Compound  Symmetry  Case  Theory  Result
scheelite-type BaWO4  I41/a  at 300 K  DFT-r2SCAN  size of cubic forces relative to harmonic forces in per cent for classical thermal motion 15; four-phonon share of heat-carrying phonon scattering in per cent 10; percentage of lattice thermal conductivity from wave-like tunnelling 8
Li2BaBe4O6  P4/ncc, tetragonal  600 K  DFT-r2SCAN  size of cubic forces relative to harmonic forces in per cent for classical thermal motion 19; four-phonon share of heat-carrying phonon scattering in per cent 13; percentage of lattice thermal conductivity from wave-like tunnelling 47
half-Heusler HfNiSi  -  300 K  DFT-r2SCAN  size of cubic forces relative to harmonic forces in per cent for classical thermal motion 11; four-phonon share of heat-carrying phonon scattering in per cent 3; percentage of lattice thermal conductivity from wave-like tunnelling 0.00
YbOBr  P4/nmm, tetragonal  600 K  r2SCAN+rVV10  size of cubic forces relative to harmonic forces in per cent for classical thermal motion 21; four-phonon share of heat-carrying phonon scattering in per cent 20; percentage of lattice thermal conductivity from wave-like tunnelling 5
CoRhAsO6  P-31c, trigonal  600 K  r2SCAN+U  size of cubic forces relative to harmonic forces in per cent for classical thermal motion 17; four-phonon share of heat-carrying phonon scattering in per cent 8; percentage of lattice thermal conductivity from wave-like tunnelling 6
Mg6CdZnO8  P4/mmm, tetragonal  300 K  DFT-r2SCAN  size of cubic forces relative to harmonic forces in per cent for classical thermal motion 14; four-phonon share of heat-carrying phonon scattering in per cent 9
D019 WCo3  P63/mmc, hexagonal  300 K  DFT-r2SCAN  size of cubic forces relative to harmonic forces in per cent for classical thermal motion 12; four-phonon share of heat-carrying phonon scattering in per cent 5; percentage of lattice thermal conductivity from wave-like tunnelling 1
KAsO2  Pbcm, orthorhombic  300 K  DFT-r2SCAN  size of cubic forces relative to harmonic forces in per cent for classical thermal motion 18; four-phonon share of heat-carrying phonon scattering in per cent 22; percentage of lattice thermal conductivity from wave-like tunnelling 12
Cu2CrS4  P-42m, tetragonal  600 K  r2SCAN+rVV10  size of cubic forces relative to harmonic forces in per cent for classical thermal motion 25; four-phonon share of heat-carrying phonon scattering in per cent 15; percentage of lattice thermal conductivity from wave-like tunnelling 5
Ag2CdSiS4  I-42m, tetragonal  300 K  DFT-r2SCAN  size of cubic forces relative to harmonic forces in per cent for classical thermal motion 21; four-phonon share of heat-carrying phonon scattering in per cent 32; percentage of lattice thermal conductivity from wave-like tunnelling 24
MnGaGe  P4/nmm, tetragonal  300 K  DFT-r2SCAN  size of cubic forces relative to harmonic forces in per cent for classical thermal motion 21; four-phonon share of heat-carrying phonon scattering in per cent 11; percentage of lattice thermal conductivity from wave-like tunnelling 4
BaB2S6  Cmce, orthorhombic  600 K  DFT-r2SCAN  size of cubic forces relative to harmonic forces in per cent for classical thermal motion 22; four-phonon share of heat-carrying phonon scattering in per cent 22; percentage of lattice thermal conductivity from wave-like tunnelling 26
YPS4  I41/acd, tetragonal  300 K  DFT-r2SCAN  size of cubic forces relative to harmonic forces in per cent for classical thermal motion 16; four-phonon share of heat-carrying phonon scattering in per cent 6; percentage of lattice thermal conductivity from wave-like tunnelling 20
BiRhSe  P213, cubic  300 K  DFT-r2SCAN  size of cubic forces relative to harmonic forces in per cent for classical thermal motion 15; four-phonon share of heat-carrying phonon scattering in per cent 3; percentage of lattice thermal conductivity from wave-like tunnelling 1
SrVTeO6  P-31c, trigonal  300 K  DFT-r2SCAN  size of cubic forces relative to harmonic forces in per cent for classical thermal motion 15; four-phonon share of heat-carrying phonon scattering in per cent 4; percentage of lattice thermal conductivity from wave-like tunnelling 11
pyrophanite (MnTiO3)  R-3  at 300 K  r2SCAN+U  size of cubic forces relative to harmonic forces in per cent for classical thermal motion 15; four-phonon share of heat-carrying phonon scattering in per cent 6; percentage of lattice thermal conductivity from wave-like tunnelling 6
K3ScP2  Ibam, orthorhombic  300 K  r2SCAN+rVV10  size of cubic forces relative to harmonic forces in per cent for classical thermal motion 21; four-phonon share of heat-carrying phonon scattering in per cent 12; percentage of lattice thermal conductivity from wave-like tunnelling 14
Rb2Se3  Cmc21  at 300 K  r2SCAN+rVV10  size of cubic forces relative to harmonic forces in per cent for classical thermal motion 27; four-phonon share of heat-carrying phonon scattering in per cent 10; percentage of lattice thermal conductivity from wave-like tunnelling 16
TlCuPO4  C2/c, monoclinic  300 K  DFT-r2SCAN  size of cubic forces relative to harmonic forces in per cent for classical thermal motion 15; four-phonon share of heat-carrying phonon scattering in per cent 21; percentage of lattice thermal conductivity from wave-like tunnelling 24
Ba2SrCaSb2O  Immm  at 300 K  r2SCAN+rVV10  size of cubic forces relative to harmonic forces in per cent for classical thermal motion 16; four-phonon share of heat-carrying phonon scattering in per cent 16; percentage of lattice thermal conductivity from wave-like tunnelling 5
CaBi2Te4  R-3m, rhombohedral  300 K  r2SCAN+rVV10  size of cubic forces relative to harmonic forces in per cent for classical thermal motion 22; four-phonon share of heat-carrying phonon scattering in per cent 9; percentage of lattice thermal conductivity from wave-like tunnelling 5
Zn2GeSiAs4  I-4, tetragonal  300 K  DFT-r2SCAN  size of cubic forces relative to harmonic forces in per cent for classical thermal motion 16; four-phonon share of heat-carrying phonon scattering in per cent 9; percentage of lattice thermal conductivity from wave-like tunnelling 1
Sr3Mn2FeO9  P-3m1  at 600 K  r2SCAN+U  size of cubic forces relative to harmonic forces in per cent for classical thermal motion 25; four-phonon share of heat-carrying phonon scattering in per cent 17; percentage of lattice thermal conductivity from wave-like tunnelling 26
Ta2Se  P4/nmm  at 300 K  r2SCAN+rVV10  size of cubic forces relative to harmonic forces in per cent for classical thermal motion 14; four-phonon share of heat-carrying phonon scattering in per cent 5; percentage of lattice thermal conductivity from wave-like tunnelling 1